Simulation summary

According to MACE-MPA-0 (machine-learned potential), UBC in Cmcm has a conventional cell volume (Z = 4) of 142.2 Å³ and a volume per atom of 11.85 Å³.
According to r²SCAN+rVV10, ordered Mg0.5Hg0.5O in R-3m, rhombohedral has a conventional cell volume (hexagonal axes, 12 atoms) of 157.1 Å³ and a volume per atom of 13.09 Å³.